Crystal, Symmetry, Method, Net magnetic moment [μB/atom]
NiAsO3, P1, r2SCAN+U, 0.00